With HSE06, we obtain for ordered LaSe0.75S1.25 (space group P1) a unit-cell volume of 289.3 Å³ and a number of atoms in the cell of 12.
Calculations on PtAu (space group R-3m) with PBEsol yield a unit cell volume (hexagonal axes, Z = 3) of 95.27 Å³.
Calculations on Ge2Sn5C5 (space group Cm) with PET-OMAD-S (machine-learned potential) (remark: doubtful: it relaxed to a cell whose proportions differ from the given one's by over 8%) yield a unit cell volume (24 atoms) of 421.8 Å³ and a volume per atom of 17.58 Å³.
Calculations on Sn4GeTe4Se (space group R3m) with r2SCANh yield a cell volume V (hexagonal axes, 30 atoms) of 929.7 Å³ and a volume per atom of 30.99 Å³.
With PBEsol, we obtain for Ge7Si (space group C2/m) a cell volume of 721.9 Å³ and a number of formula units Z of 4.
Calculations on Mg3P2O8 (space group Cmce) with r2SCAN yield a unit cell volume of 507.7 Å³ and a number of atoms in the cell of 52.
With r2SCAN, we obtain for HfZrNiRh (space group F-43m) a volume of the unit cell (Z = 4) of 269.3 Å³.
With PET-OMAD-S (machine-learned potential), we obtain for LaYPt4Si4 (space group Cmmm) a unit-cell volume (20 atoms) of 357.9 Å³ and a volume per atom of 17.89 Å³.
With r2SCAN+rVV10, we obtain for Rb2LaScS4 (space group P2/m) a cell volume V of 217.9 Å³ and a number of atoms in the cell of 8.
Calculations on YZn3 (space group Pm-3m) with PBEsol yield a volume of the conventional unit cell of 73.56 Å³ and a number of atoms in the cell of 4.
With HSE06, we obtain for CuHfN2 (space group I41/amd) a unit-cell volume (16 atoms) of 183.0 Å³ and a volume per atom of 11.44 Å³.
With r2SCAN, we obtain for alpha-lithium zinc phosphate a unit cell volume of 2677 Å³ and a number of atoms in the cell of 224.
With HSEsol, we obtain for Fr2HfCl6 (space group I4/mmm) a volume of the unit cell (Z = 2) of 830.2 Å³.
With r2SCAN, we obtain for HfSiSe (hafnium silicon selenide) (space group P4/nmm) a volume of the unit cell of 115.7 Å³ and a number of formula units Z of 2.
Calculations on LaGaSeS (space group Pm) with PBEsol yield a cell volume V of 91.65 Å³ and a number of formula units Z of 1.
With LDA, we obtain for Pb3MgSnS5 (space group I4mm) a volume of the conventional unit cell (Z = 2) of 462.8 Å³.
With r2SCAN, we obtain for Ta5NbC4 (space group C2/m) a unit cell volume (20 atoms) of 257.4 Å³.
With PET-MAD-S 1.6 (machine-learned potential), we obtain for CsSnBrCl2 (space group P4/mmm) a unit cell volume of 180.9 Å³ and a number of formula units Z of 1.
With HSE06, we obtain for Au2GaAlSe4 (space group I-42m) a volume of the conventional unit cell of 391.4 Å³ and a number of formula units Z of 2.
With HSE06, we obtain for CaGa2AsPO7 (space group R3) a cell volume (hexagonal axes, Z = 3) of 543.7 Å³.
Calculations on Au (space group Fm-3m) with BLYP yield a volume of the unit cell of 79.20 Å³, a number of atoms in the cell of 4 and a volume per atom of 19.80 Å³.
Calculations on Zr2AgSi (space group I4/mcm) with r2SCAN yield a volume of the unit cell of 615.4 Å³ and a number of atoms in the cell of 32.
Calculations on BiAlPAs (space group Cc) with MACE-MPA-0 (machine-learned potential) yield a unit cell volume of 410.0 Å³, a number of atoms in the cell of 16 and a volume per atom of 25.63 Å³.
Calculations on IrRu3 (space group C2/m) with PBEsol yield a cell volume V of 108.3 Å³ and a number of formula units Z of 2.
Calculations on Ag2CdSnSe3Te (space group Cm) with HSE12 yield a volume of the conventional unit cell of 470.9 Å³ and a number of formula units Z of 2.
Calculations on TiNbN2 (space group C2/m) with LDA yield a conventional cell volume of 233.5 Å³, a number of formula units Z of 6 and a volume per atom of 9.728 Å³.
Calculations on Th3CoNi2Ga3 (space group P-62m) with r2SCAN yield a unit cell volume (9 atoms) of 170.1 Å³ and a volume per atom of 18.90 Å³.
With r2SCAN, we obtain for GePtO4 (space group Cmmm) a unit cell volume of 122.2 Å³ and a number of formula units Z of 2.
With HSE06, we obtain for Ca2InO3F (space group P4/nmm) a unit cell volume of 203.7 Å³ and a number of formula units Z of 2.
With r2SCAN, we obtain for Pb4Si7C (space group P3m1) a conventional cell volume (12 atoms) of 296.1 Å³.
With PET-OMAD-S (machine-learned potential), we obtain for CsNaAg2Se2 (space group P-3m1) a volume of the conventional unit cell of 155.1 Å³ and a number of atoms in the cell of 6.
Calculations on Y3Mn2N6 (space group I4/mmm) with r2SCAN yield a volume of the conventional unit cell of 264.0 Å³, a number of formula units Z of 2 and a volume per atom of 12.00 Å³.